Crystal	Symmetry	Case	Theory	Remark	Result	observed
amorphous GeO2	-	phosphorus incorporated on the germanium site (P_Ge), mean of the individual site values	HSE06 hybrid DFT	this method missed its lab check; a learned potential made the glass; only 2 of 6 sites gave a value	vertical trap level above the valence band edge for q = 0 → +1 1.52 eV; vertical trap depth below the conduction band edge for q = 0 → +1 3.63 eV; vertical trap level above the valence band edge for q = 0 → -1 5.46 eV; vertical trap depth below the conduction band edge for q = 0 → -1 -0.31 eV	-
CaGdSeS	No. 99	-	SevenNet-0 (machine-learned potential)	not the ground state	elastic modulus C44 18.18 GPa; Poisson's ratio (Voigt–Reuss–Hill average) 0.299; longitudinal sound velocity vl (polycrystalline) 4.317 km/s; transverse elastic wave velocity in the polycrystal 2.310 km/s; Debye characteristic temperature from elastic data 266.3 K	-
TiAu3Zn3	R-3	-	r2SCAN meta-GGA	doubtful	elastic modulus C44 38.07 GPa; Poisson's ratio (Voigt–Reuss–Hill average) 0.360; longitudinal sound velocity vl (polycrystalline) 3.793 km/s; transverse elastic wave velocity in the polycrystal 1.775 km/s; Debye characteristic temperature from elastic data 231.9 K	-
rutile MgF2	No. 136	oxygen incorporated on the fluorine sublattice (O_F)	HSE06 hybrid DFT	-	emission FWHM at room temperature for hole capture in charge state -1 0.86 eV	-
La2Mg3Ag2	No. 12	-	r2SCAN meta-GGA	-	intraband plasma frequency 3.28 eV; RMS Fermi velocity 4.10 ×10⁵ m/s; interconnect figure of merit ρλ 20.2 ×10⁻¹⁶ Ω m²; lowest Drude plasma frequency 2.42 eV; largest principal plasma frequency 4.16 eV; resistivity scaling figure of merit ρλ for the best axis 13.8 ×10⁻¹⁶ Ω m²	-
ScCoC	No. 131	AFM, alternating (001) planes	DFT-LDA	-	average DOS within approximately ±0.4 eV of the Fermi level 0.673 states/eV per atom	-
Hf2CoRh	P4/mmm	-	r²SCAN + SOC	-	hafnium orbital moment m_orb for S ∥ c -0.003 Bohr magnetons; cobalt orbital moment m_orb for S ∥ c 0.069 Bohr magnetons; rhodium orbital moment m_orb for S ∥ c 0.023 Bohr magnetons; orbital magnetic moment of hafnium with spins along the a axis -0.001 Bohr magnetons; orbital magnetic moment of cobalt with spins along the a axis 0.072 Bohr magnetons	-
Sr2InTaO6	No. 225	electrons in the conduction band	HSE06 + SOC	-	thermoelectric power (TEP) at room temperature with doping of 1e+18 per cubic centimetre -689 μV/K; thermoelectric power (TEP) at room temperature with doping of 1e+19 per cubic centimetre -491 μV/K; thermoelectric power (TEP) at room temperature with doping of 1e+20 per cubic centimetre -298 μV/K; thermoelectric power (TEP) at room temperature with doping of 1e+21 per cubic centimetre -140 μV/K	-
YPd4Ga2Al	No. 166	-	r2SCAN meta-GGA	-	ΔHf -0.81 eV/atom	-
Sr2LaY2Se4I2	No. 156	-	r²SCAN+rVV10	-	reflectance difference between polarizations at 555 nm 4 points	-
NiTiO3	No. 1	-	r²SCAN+U	-	calculated band gap 2.59 eV	-
Rb2BePo2	No. 72	-	r²SCAN+rVV10	-	energy separation ΔE to the next valence band 0.05 eV	-
BaLa2VO5	No. 71	-	r²SCAN + SOC	-	vanadium orbital moment m_orb for S ∥ c -0.029 Bohr magnetons; V orbital moment for magnetization along [1 0.01 0] -0.028 Bohr magnetons	-
Ga6AlP6Sb	No. 160	-	r2SCAN meta-GGA	doubtful: the gap is so narrow that the bands may be inverted	me* 0.17 m_0	-
VCr2Pd8	No. 12	-	r2SCAN meta-GGA	-	calculated band gap 0.00 eV	-
Ba6Bi2NF	Fm-3m	-	r²SCAN+rVV10	-	barium electric field gradient (Vzz) -11.6 ×10²¹ V/m²; ηQ(Ba) 0.00; magnitude of the Ba quadrupole coupling constant 66.1 MHz; max. NQR freq. (Ba) 33.0 MHz; bismuth electric field gradient (Vzz) 0.00 ×10²¹ V/m²; nitrogen electric field gradient (Vzz) 0.00 ×10²¹ V/m²	-
Er(OH)Se	No. 58	-	r²SCAN+rVV10	4f moments left out	magnetic moment 0.00 μB per atom	-
MgZn3Se4	No. 215	at the lattice parameters of MgZn3S4	HSE06 hybrid DFT	-	calculated lowest direct bandgap 3.274 eV	-
FeNi4	No. 71	(100) plane strained biaxially by +3%	WC	-	magnetic moment 1.07 μB per atom	unstrained Fe0.2Ni0.8 (alloy, Fm-3m): saturation moment per atom 1.04 μB
FePd4	No. 87	-	r2SCAN meta-GGA	-	calculated band gap 0.00 eV	-
BaSr8Ca4	-	film with its surfaces parallel to the (100) planes, ~7 Å thick, indexed on the ordered crystal's axes, outermost Ca replaced by Eu	DFT (PBEsol)	-	average DOS within approximately ±0.2 eV of the Fermi level 1.258 states/eV per atom; near-EF spin polarization 14.67 %; max. atomic spin moment ms 7.182 Bohr magnetons	-
ScNiAs2	No. 129	-	r2SCAN meta-GGA	metallic, and in good metals electrons carry most of the heat	K/G 2.10; vl 5.18 km/s; speed of sound (transverse waves) 2.80 km/s; average sound velocity 3.12 km/s; Debye temperature 366 K; minimum lattice thermal conductivity κ_min 0.93 W/m·K	-
Ba2TiMnSe6	No. 164	-	PBEsol+DMFT	not the ground state	largest screened d-shell local moment in the paramagnetic phase 2.973 Bohr magnetons; instantaneous d-shell moment (maximum over sites) 3.239 Bohr magnetons	-
Cs2I4O11	No. 14	-	r2SCAN meta-GGA	-	ΔHf -0.71 eV/atom	-